First-principles data

When Pd2Au6Sn [P42/mnm] is calculated with DFT (r2SCAN), the resistivity–mean free path product along the worst axis is 16.4 ×10⁻¹⁶ Ω m².

When Ag2Sn2Te3 [P21/c] is calculated with r2SCAN+rVV10, the resistivity–mean free path product along the worst axis is 331 ×10⁻¹⁶ Ω m².

We ran DFT (r2SCAN) on La4CuSi3 [Pmm2] and found that its resistivity–mean free path product along the worst axis is 98.3 ×10⁻¹⁶ Ω m² and its current spin polarisation P is 33 %.

We ran DFT (r2SCAN) on orthorhombic LiCa4Ag3 [No. 25] and found that its resistivity–mean free path product along the worst axis is 19.6 ×10⁻¹⁶ Ω m².

We ran DFT (r2SCAN) on monoclinic Sr5Ir2Zn5 [No. 12] and found that its resistivity–mean free path product along the worst axis is 41.6 ×10⁻¹⁶ Ω m².

We ran DFT (r2SCAN) on orthorhombic Fe4Rh3Ir [No. 47] and found that its resistivity–mean free path product along the worst axis is 13.2 ×10⁻¹⁶ Ω m² and its current spin polarisation P is 45 %.

We ran r2SCAN+rVV10 on orthorhombic Y3InTe2 [No. 71] and found that its resistivity–mean free path product along the worst axis is 61.2 ×10⁻¹⁶ Ω m².

When orthorhombic Tm2OsB6 [No. 55] is calculated with DFT (r2SCAN), the resistivity–mean free path product along the worst axis is 118 ×10⁻¹⁶ Ω m².

We ran DFT (r2SCAN) on anti-post-perovskite V3PN and found that its resistivity–mean free path product along the worst axis is 18.1 ×10⁻¹⁶ Ω m².

We ran DFT (r2SCAN) on SrPdIn6 [P4/mmm] and found that its resistivity–mean free path product along the worst axis is 28.1 ×10⁻¹⁶ Ω m².

We ran DFT (r2SCAN) on orthorhombic BaPd4Pt [No. 65] and found that its resistivity–mean free path product along the worst axis is 16.8 ×10⁻¹⁶ Ω m².

We ran r2SCAN+rVV10 on monoclinic Zr3PTe3 [No. 11] and found that its resistivity–mean free path product along the worst axis is 104 ×10⁻¹⁶ Ω m².

When Sc5MnCo6 [Immm] is calculated with DFT (r2SCAN), the resistivity–mean free path product along the worst axis is 21.1 ×10⁻¹⁶ Ω m² and the current spin polarisation P is 3 %.

When Sr3Ag4Ge2 [C2/m] is calculated with DFT (r2SCAN), the resistivity–mean free path product along the worst axis is 153 ×10⁻¹⁶ Ω m².

We ran r2SCAN+rVV10 on monoclinic CaLa5Se6 [No. 12] and found that its resistivity–mean free path product along the worst axis is 22.8 ×10⁻¹⁶ Ω m².

When tetragonal YAu4 [No. 87] is calculated with DFT (r2SCAN), the resistivity–mean free path product along the worst axis is 18.0 ×10⁻¹⁶ Ω m².

When tetragonal Sc4TaRh5 [No. 123] is calculated with DFT (r2SCAN), the resistivity–mean free path product along the worst axis is 20.1 ×10⁻¹⁶ Ω m².

We ran DFT (r2SCAN) on Sc3Zr3PdTe2 [P-62m] and found that its resistivity–mean free path product along the worst axis is 45.7 ×10⁻¹⁶ Ω m².

We ran DFT (r2SCAN) on monoclinic Ta4Nb2C3As3 [No. 15] and found that its resistivity–mean free path product along the worst axis is 15.5 ×10⁻¹⁶ Ω m².

When MnFeSb [Pnma] is calculated with DFT (r2SCAN), the resistivity–mean free path product along the worst axis is 62.8 ×10⁻¹⁶ Ω m² and the current spin polarisation P is 65 %.

We ran DFT (r2SCAN) on orthorhombic Ni2RhPd [No. 47] and found that its resistivity–mean free path product along the worst axis is 9.20 ×10⁻¹⁶ Ω m² and its current spin polarisation P is 23 %.

When orthorhombic ScZr2NiCu2In3 [No. 38] is calculated with DFT (r2SCAN), the resistivity–mean free path product along the worst axis is 78.3 ×10⁻¹⁶ Ω m² and the current spin polarisation P is -9 %.

When rhombohedral Sc2HfZr [No. 160] is calculated with DFT (r2SCAN), the resistivity–mean free path product along the worst axis is 68.2 ×10⁻¹⁶ Ω m².

When tetragonal Hf4NbPd3 [No. 123] is calculated with DFT (r2SCAN), the resistivity–mean free path product along the worst axis is 20.0 ×10⁻¹⁶ Ω m².

We ran DFT (r2SCAN) on LaAu9In2 [R-3m] and found that its resistivity–mean free path product along the worst axis is 19.5 ×10⁻¹⁶ Ω m².

We ran DFT (r2SCAN) on monoclinic Ta2Nb3W2 [No. 12] and found that its resistivity–mean free path product along the worst axis is 7.45 ×10⁻¹⁶ Ω m².

We ran r2SCAN+rVV10 on monoclinic LaSb3 [No. 12] and found that its resistivity–mean free path product along the worst axis is 103 ×10⁻¹⁶ Ω m².

When Y2CuZn3Al4 [P-4m2] is calculated with DFT (r2SCAN), the resistivity–mean free path product along the worst axis is 16.5 ×10⁻¹⁶ Ω m².

We ran DFT (r2SCAN) on Zr2Si [Pnma] and found that its resistivity–mean free path product along the worst axis is 25.2 ×10⁻¹⁶ Ω m².

We ran DFT (r2SCAN) on monoclinic ScHf5 [No. 8] and found that its resistivity–mean free path product along the worst axis is 20.6 ×10⁻¹⁶ Ω m².

We ran DFT (r2SCAN) on tetragonal Ca2Cu4GaGe3 [No. 115] and found that its resistivity–mean free path product along the worst axis is 15.1 ×10⁻¹⁶ Ω m².

When tetragonal La5Ga3 [No. 140] is calculated with DFT (r2SCAN), the resistivity–mean free path product along the worst axis is 33.2 ×10⁻¹⁶ Ω m² and the current spin polarisation P is 5 %.